DFT results

- CsCaCuCl4 [P21/m]: r2SCAN+rVV10 m_e* (DOS) 0.44 mₑ, electron effective density of states (Nc) at 300 K 7.4e+18 per cm³, energy separation to the next conduction band 0.96 eV, hole effective mass m_p* 4.7 mₑ, hole density-of-states effective mass 7.0 mₑ, N_v at 300 K 4.7e+20 per cm³
- K2OsBr6 [I4/mmm]: r2SCAN+rVV10 m_e* (DOS) 6.7 mₑ, electron effective density of states (Nc) at 300 K 4.3e+20 per cm³, energy difference from the first conduction band to the next with the same spin 0.00 eV, hole effective mass m_p* 2.0 mₑ, hole density-of-states effective mass 3.2 mₑ, N_v at 300 K 1.4e+20 per cm³
- elpasolite InNaK2F6: r2SCAN meta-GGA m_e* (DOS) 0.60 mₑ, electron effective density of states (Nc) at 300 K 1.2e+19 per cm³, energy separation to the next conduction band 3.93 eV, hole effective mass m_p* 11 mₑ, hole density-of-states effective mass 36 mₑ, N_v at 300 K 5.5e+21 per cm³
- monoclinic Li2KSb3S6 [C2/m]: r2SCAN meta-GGA m_e* (DOS) 0.57 mₑ, electron effective density of states (Nc) at 300 K 1.1e+19 per cm³, energy separation to the next conduction band 0.75 eV, hole effective mass m_p* 0.95 mₑ, hole density-of-states effective mass 2.7 mₑ, N_v at 300 K 1.1e+20 per cm³
- rhombohedral UNa2KBr6 [R3]: r2SCAN+U m_e* (DOS) 12 mₑ, electron effective density of states (Nc) at 300 K 9.9e+20 per cm³, energy difference from the first conduction band to the next with the same spin 0.01 eV, E_CBM(opposite spin) − E_CBM 0.22 eV, hole density-of-states effective mass 33 mₑ, N_v at 300 K 4.7e+21 per cm³
- LiCmW2O8 [P-1]: r2SCAN meta-GGA m_e* (DOS) 9.3 mₑ, electron effective density of states (Nc) at 300 K 7.1e+20 per cm³, energy difference from the first conduction band to the next with the same spin 0.25 eV, hole effective mass m_p* 3.5 mₑ, hole density-of-states effective mass 6.9 mₑ, N_v at 300 K 4.6e+20 per cm³
- LiAm(CO3)2 [C2/c]: r2SCAN meta-GGA m_e* (DOS) 8.5 mₑ, electron effective density of states (Nc) at 300 K 6.2e+20 per cm³, energy difference from the first conduction band to the next with the same spin 0.00 eV, E_CBM(opposite spin) − E_CBM 2.60 eV, hole effective mass m_p* 14 mₑ, hole density-of-states effective mass 9.1 mₑ
- YSbO4 [P21/c]: r2SCAN meta-GGA m_e* (DOS) 0.54 mₑ, electron effective density of states (Nc) at 300 K 1e+19 per cm³, energy separation to the next conduction band 1.57 eV, hole effective mass m_p* 5.9 mₑ, hole density-of-states effective mass 7.3 mₑ, N_v at 300 K 4.9e+20 per cm³
- rhombohedral Al4CdSb4S [R3m]: r2SCAN+rVV10 m_e* (DOS) 0.19 mₑ, electron effective density of states (Nc) at 300 K 2.2e+18 per cm³, energy separation to the next conduction band 0.87 eV, hole effective mass m_p* 0.57 mₑ, hole density-of-states effective mass 1.3 mₑ, N_v at 300 K 3.5e+19 per cm³
- C14H10Br2HgN4S2 [C2/c]: r2SCAN+rVV10 m_e* (DOS) 6.1 mₑ, electron effective density of states (Nc) at 300 K 3.8e+20 per cm³, energy separation to the next conduction band 0.00 eV, hole effective mass m_p* 3.6 mₑ, hole density-of-states effective mass 4.9 mₑ, N_v at 300 K 2.7e+20 per cm³
- trigonal BiPbAgCl6 [P-31c]: r2SCAN+rVV10 m_e* (DOS) 3.4 mₑ, electron effective density of states (Nc) at 300 K 1.6e+20 per cm³, energy separation to the next conduction band 0.00 eV, hole effective mass m_p* 2.1 mₑ, hole density-of-states effective mass 2.9 mₑ, N_v at 300 K 1.3e+20 per cm³
- monoclinic VPuTlO6 [C2]: r2SCAN meta-GGA m_e* (DOS) 9.3 mₑ, electron effective density of states (Nc) at 300 K 7.1e+20 per cm³, energy difference from the first conduction band to the next with the same spin 0.45 eV, E_CBM(opposite spin) − E_CBM 0.36 eV, hole effective mass m_p* 10 mₑ, hole density-of-states effective mass 11 mₑ
- monoclinic SnCu2F8 [C2/m]: r2SCAN meta-GGA m_e* (DOS) 4.1 mₑ, electron effective density of states (Nc) at 300 K 2e+20 per cm³, energy difference from the first conduction band to the next with the same spin 0.03 eV, hole effective mass m_p* 2.6 mₑ, hole density-of-states effective mass 5.4 mₑ, N_v at 300 K 3.1e+20 per cm³
- monoclinic C10H8Br2N2Pd [C2/c]: r2SCAN+rVV10 m_e* (DOS) 8.9 mₑ, electron effective density of states (Nc) at 300 K 6.7e+20 per cm³, energy separation to the next conduction band 0.00 eV, hole effective mass m_p* 5.9 mₑ, hole density-of-states effective mass 7.5 mₑ, N_v at 300 K 5.2e+20 per cm³
- orthorhombic FeBa2SbS5 [Pnma]: r2SCAN+rVV10 m_e* (DOS) 8.9 mₑ, electron effective density of states (Nc) at 300 K 6.6e+20 per cm³, energy difference from the first conduction band to the next with the same spin 0.00 eV, hole effective mass m_p* 9.8 mₑ, hole density-of-states effective mass 5.3 mₑ, N_v at 300 K 3.1e+20 per cm³
- tetragonal PdTl2F4 [I4/mmm]: r2SCAN meta-GGA m_e* (DOS) 3.6 mₑ, electron effective density of states (Nc) at 300 K 1.7e+20 per cm³, energy difference from the first conduction band to the next with the same spin 0.31 eV, hole effective mass m_p* 3.1 mₑ, hole density-of-states effective mass 6.6 mₑ, N_v at 300 K 4.3e+20 per cm³